Computed values

Pt(111) on SrMoO4(112) (scheelite structure) by r²SCAN+rVV10 -> interfacial separation 1.92 angstrom
monoclinic Bi₂Se₃ (C2/m), self-trapped hole (STH) by r²SCAN+rVV10 (remark: no self-trapped carrier was found) -> E_trap 0.00 eV
orthorhombic CuCN₂ (Cmcm) by r²SCAN+rVV10 (remark: without LO-TO splitting) -> top zone-centre optical mode 2042 cm⁻¹
monoclinic FeV₃O₈ (C2) by r²SCAN+U shifted to the HSE06 gap -> n(0) 2.14, clamped-ion dielectric permittivity ε(∞) 4.57, real part of the complex refractive index at 589 nm 1.81, optical anisotropy Δn in the long-wavelength limit 0.072, birefringence value (Δn) at λ = 589 nm 0.243, E_onset (direct absorption, α = 1/μm) 1.45 eV
NaBS4O14 (P21/c) by r2SCAN -> hull distance 0.0 meV/atom, cohesive energy of the solid 4.46 eV atom⁻¹, density ρ 2.25 g/cc
tetragonal RbAl(NH₂)₄ (P4/n) by r²SCAN+rVV10 -> zz component of the Rb electric-field-gradient tensor in its principal axis system 2.01 ×10²¹ V/m², ηQ(Rb) 0.00, magnitude of CQ(Rb) 6.48 MHz, maximum rubidium nuclear quadrupole resonance (NQR) frequency 3.24 MHz, zz component of the Al electric-field-gradient tensor in its principal axis system -0.77 ×10²¹ V/m², ηQ(Al) 0.00
CsNaCdSe2 (I-4m2) by PBEsol -> ΘD (elastic) 169.9 K
tetragonal HoY₄N₅ (I4/mmm) by r2SCAN -> DOS effective mass md* of the conduction band 0.62 mₑ, Nc at 300 K 1.2e+19 cm^-3, energy separation to the next conduction band 0.24 eV, effective mass of a hole (m*h) 0.51 mₑ, hole DOS mass mdh 1.3 mₑ, NV (300 K) 3.5e+19 cm^-3
orthorhombic ZrWB₂ (Amm2) by r2SCAN -> mean interband ε″ (800–2500 nm) 40
orthorhombic MgFe₃B₄ (Cmcm) by r2SCAN -> formation energy -0.08 eV atom⁻¹
orthorhombic La₂Ni₄In₅ (Fmmm) by r2SCAN -> product of resistivity and electron mean free path along the least favourable axis 20.5 ×10⁻¹⁶ Ω m²
orthorhombic Sc₆Ni₂As (Immm) by r2SCAN -> formation energy -0.51 eV atom⁻¹
orthorhombic MgSn₂O₅ (Cmcm), tin vacancy (VSn) by HSE06 -> ε(0/+) − Ev 1.37 eV, Ec − ε(0/+) 2.23 eV, ε(−/0) − Ev 2.31 eV, Ec − ε(−/0) 1.29 eV, ε(2−/−) − Ev 2.59 eV, Ec − ε(2−/−) 1.01 eV
Pm-3m RuAl(111) on P-6m2 GaSe(0001) by r²SCAN+rVV10 with HSE06 band edges (remark: this method failed a lab check: a barrier's change between two metals on one substrate) -> n-type Schottky barrier height 0.674 eV, p-type Schottky barrier height 1.11 eV
orthorhombic CN (Pnnm) by r²SCAN+D3(BJ) -> V/N 6.1 Å^3/atom
NiTa3S6 (P6322), (0001) surface, ending in Ni over 3 S by r2SCAN -> electron work function 3.99 eV
hexagonal Pt₃B (P6₃22) by r2SCAN -> reflectance at a wavelength of 450 nm 51 %, reflectance at a wavelength of 550 nm 57 %, reflectance at a wavelength of 633 nm 58 %, reflectance at a wavelength of 650 nm 59 %
rhombohedral CsBiZn₂Cl₈ (R-3) by r²SCAN shifted to the HSE06 gap + SOC -> n(E ⊥ c) at 589 nm 1.96, real part of the refractive index for E ∥ c at 589 nm 1.98
tetragonal Ba₂ScAgO₄ (P4/mmm) by PBEsol -> B0 92 GPa
orthorhombic SrSO₃ (Pnma) by r2SCAN -> n(S 3p) per atom summed over filled states 2.1, barycentre of the filled part of the S 3p band referenced to the valence band edge Ev -5.26 eV, n(O 2p) per atom summed over filled states 5.0, barycentre of the filled part of the O 2p band referenced to the valence band edge Ev -3.32 eV
monoclinic La₃Y₅Al₈O₂₄ (Pm) by HSE06 -> calculated band gap including spin-orbit coupling 6.48 eV
Mo3S4 (R-3), at 3 GPa by r2SCAN -> volumetric strain -3.643 %
monoclinic Cu₂GaAlO₂(AsO₄)₂ (P2₁) by r²SCAN shifted to the HSE06 gap -> n(0) 1.70, clamped-ion dielectric permittivity ε(∞) 2.89, real part of the complex refractive index at 589 nm 1.73, optical anisotropy Δn in the long-wavelength limit 0.089, birefringence value (Δn) at λ = 589 nm 0.103, Abbe number 39
U2PdGa3 (Cm) by r2SCAN -> maximum local magnetic moment 2.50 μB, magnetisation μ0M 0.00 T, abs((N_↑ − N_↓)/(N_↑ + N_↓)) at EF 0.00 %, FM stabilisation energy against the most favourable competing order -24 meV per magnetic atom
orthorhombic C₁₂H₁₆N₆Zn (Fddd) by r²SCAN+rVV10 -> hole effective mass along the c axis 7.4 mₑ, hole effective mass along the a axis 12 mₑ, hole mass along the b-axis 16 mₑ
monoclinic NiMnS₄ (C2/m) by r²SCAN+rVV10 -> V/N 17.2 Å^3/atom
orthorhombic BaSn₂Te₃ (Pmc2₁) by r²SCAN+rVV10 shifted to the HSE06 gap -> calculated excess of the optical onset over the energy gap 0.37 eV, E_onset (direct absorption, α = 10/μm) 1.62 eV, direct absorption coefficient at 589 nm 22 per μm, theoretical maximum power conversion efficiency of a 0.5 μm thick solar cell from direct absorption 22.9 %
Ag2Zr(SeO3)2F2 (Cmce), N on O's site, site 8f at 0 0.24 0.92, in equilibrium with the phases into which the crystal would decompose by r²SCAN with HSE06 band edges -> E_form at the VBM (q = -1) 4.92 eV
Ag2Au8In (C2/m) by r2SCAN -> mean Bader basin volume V_Bader of Ag 16.4 Å³, mean Bader basin volume V_Bader of Au 19.5 Å³, mean Bader basin volume V_Bader of In 17.0 Å³
tetragonal V₅Si₃ by revPBE -> spin moment at the V site 0.00 μB
CsRb2Ba2Br7 (Imm2) by r²SCAN+rVV10 -> hull distance 115 meV/atom, cohesive energy of the solid 3.61 eV atom⁻¹, density ρ 3.45 g/cc
monoclinic RbNaTiO₃ (C2/c), electrons in the conduction band by r²SCAN + SOC -> Seebeck coefficient S at T = 300 K and doping concentration 1e+18 cm⁻³ -618 μV/K, Seebeck coefficient S at T = 300 K and doping concentration 1e+19 cm⁻³ -420 μV/K, Seebeck coefficient S at T = 300 K and doping concentration 1e+20 cm⁻³ -231 μV/K, Seebeck coefficient S at T = 300 K and doping concentration 1e+21 cm⁻³ -83 μV/K